Computed values

[r²SCAN] SmCuSn (space group #186): cell volume per atom = 22.4 Å³ per atom
[r²SCAN+rVV10] C18H32MnN2O8P2 (space group P-1), (001) surface, ending in H over CH4, C3H2 (out of C3H3), 2 H (out of H2N), PO (out of HPO) and O, from the bulk band edges: E_vac − E_CBM = 3.91 eV
[LDA] Mo3Al4 (space group #139): D(E) averaged from about 0.2 eV below to about 0.2 eV above EF = 0.694 states/eV per atom
[r²SCAN] Sr3Ag7Sb4 (space group #12): mean Bader charge on strontium atoms = 1.41 e, mean Bader charge on silver atoms = -0.20 e, mean Bader charge on antimony atoms = -0.71 e
[r²SCAN] Ti2Ta4Nb (space group #2): second-order elastic constant C11 = 260 GPa, second-order elastic constant C12 = 114 GPa, second-order elastic constant C13 = 130 GPa, second-order elastic constant C22 = 243 GPa, second-order elastic constant C23 = 147 GPa, second-order elastic constant C33 = 234 GPa
[HSE06] W2Mo2GeSi7 (space group #8), neutral Si vacancy defect (next to 2 Mo, 5 Si and 3 W), 36-atom supercell: D(E) averaged from about 0.4 eV below to about 0.4 eV above EF = 0.271 states/eV per atom
[r²SCAN] LaCu2In2 (space group I4/mmm): CIE L* = 78, CIE a* = 0.00, b* (CIELAB color) = 8, C* (CIELAB color) = 8
[r²SCAN] a-La44Ti26Ca24W6 (at.%) (remark: a learned potential made the glass; the alloy has partly unmixed; this method failed its lab check): total thermal conductivity at 300 K = 4.13 W m⁻¹ K⁻¹, electronic thermal conductivity κe at T = 300 K = 3.90 W m⁻¹ K⁻¹, κL(300 K) = 0.23 W m⁻¹ K⁻¹
[r²SCAN with HSE06's shift] amorphous Si81N19 at 2.563 g/cm³ (remark: a learned potential made the glass; this method failed a lab check: refractive index): n (λ = 633 nm) = 3.918
[r²SCAN] vanadium monoxide (VO) (space group #59), (120) slab: γ_surf = 2.05 J/m²
[r²SCAN] Ti2GeSi (space group Amm2): electron–phonon coupling constant λ = 0.15, proportion of the total e-ph coupling strength λ carried by the three lowest-lying branches = 32 %, superconducting Tc = 0.00 K, Tc^aniso = 0.00 K, renormalized Sommerfeld coefficient γ0(1 + λep) = 3.1 mJ/(K² mol of formula units), N(EF) for both spins = 0.28 per eV per atom
[r²SCAN+U] V2OF5 (space group #7): ΔHf = -3.03 eV/atom
[r²SCAN] CuAl3SiAs4Te (space group #1): ΔHf = -0.40 eV/atom
[r²SCAN+U] Ag2CuCoF6 (space group #14): cobalt electric field gradient (Vzz) = 9.43 ×10²¹ V/m², ηQ(Co) = 0.29, Co quadrupolar coupling constant CQ (absolute value) = 95.7 MHz, highest ν_NQR(Co) = 20.3 MHz
[r²SCAN+rVV10] La4CoBiSb (space group #63), 121Sb Mössbauer spectrum: isomer shift (IS) at the Sb site relative to InSb = 1.33 mm/s, Sb quadrupole coupling constant = 1.16 mm/s, antimony electric field gradient (Vzz) = -2.65 ×10²¹ V/m², ηQ(Sb) = 0.11
[r²SCAN+rVV10] K2UPu2S6 (space group #12): net magnetization = 1.09 μB per atom
[r²SCAN+rVV10] Na2EuMgSb2 (space group #26): magnetization = 0.48 T
[r²SCAN] Y2Ru5B4 (space group Fmmm): CIE L* = 72, CIE a* = 1, b* (CIELAB color) = 0.00, C* (CIELAB color) = 1
[rVV10] BiTeSe4 (space group P-1), sheet, 3 layers: cleavage energy = 0.49 J/m²
[r²SCAN with HSE06's shift] amorphous Ti27La26Nb19Te28 oxide (remark: a learned potential made the glass): theoretical optical band gap Eg from the Tauc plot = 3.887 eV, n (λ = 633 nm) = 2.177
[HSE06] LaAlTe2 (space group #6), -1.2% [001] uniaxial strain: theoretical lowest direct band-gap energy E_dir = 0.891 eV, energy relative to the unstrained structure = 1.249 meV per atom, uniaxial stress σ (positive in tension) = -1.173 GPa
[vdW-DF-C09] Y2Ni4AlSi3 (space group #115), (001) biaxial strain, ε = +1.6%: theoretical bandgap = 0.00 eV
[r²SCAN+rVV10] Lu2Si2O7 (110)/Sr3P2O8 (0001): separation work = 0.980 J/m², shortest interatomic distance across the interface = 2.33 Å, interfacial dipole energy = 3.96 eV
[r²SCAN+rVV10] C7H15N3O6 (space group #1): mean Bader charge on carbon atoms = 0.86 e, mean Bader charge on hydrogen atoms = 0.36 e, mean Bader charge on oxygen atoms = -1.26 e, mean Bader charge on nitrogen atoms = -1.27 e
[r²SCAN] GdCoGe (space group #62): second-order elastic constant C11 = 168 GPa, second-order elastic constant C12 = 38.8 GPa, second-order elastic constant C13 = 51.8 GPa, second-order elastic constant C22 = 185 GPa, second-order elastic constant C23 = 55.5 GPa, second-order elastic constant C33 = 96.4 GPa
[PBEsol+DMFT] Pd3Co2In2 (space group #12), (100) biaxial strain, ε = +1.5%: largest long-lived d-shell local moment in the paramagnetic state = 1.335 μB, maximum short-time (τ = 0) d-shell moment = 1.764 μB, effective mass enhancement = 3.871
[r²SCAN+U] CrSnO4 (space group #12): net magnetization = 0.33 μB per atom
[r²SCAN+U] Ce2PaO4Se (space group P4/mmm): per-atom electron population of the occupied Pa(5f) states = 1.7, mean energy of the filled protactinium 5f states measured from the Fermi level = -2.73 eV, per-atom electron population of the occupied O(2p) states = 4.7, mean energy of the filled oxygen 2p states measured from the Fermi level = -5.67 eV, per-atom electron population of the occupied Se(4p) states = 4.8, mean energy of the filled selenium 4p states measured from the Fermi level = -3.96 eV
[PBEsol] Mg2Zn3O5 (space group I4/mmm), +3% biaxial strain in the (001) plane (remark: without LO-TO splitting): maximum zone-center phonon frequency (no LO-TO splitting) = 610 1/cm
[r²SCAN] TiMnIrGa (space group #119): gallium electric field gradient (Vzz) = -1.58 ×10²¹ V/m², ηQ(Ga) = 0.13, Ga quadrupolar coupling constant CQ (absolute value) = 6.54 MHz, highest ν_NQR(Ga) = 3.28 MHz
[r²SCAN] LuRuO4 (space group #14): cell volume per atom = 11.6 Å³ per atom
[r²SCAN] CsAlSi3O8 (space group #2): E_hull = 1 meV per atom, cohesion energy = 6.20 eV/atom, volumetric mass density = 3.18 g/cm³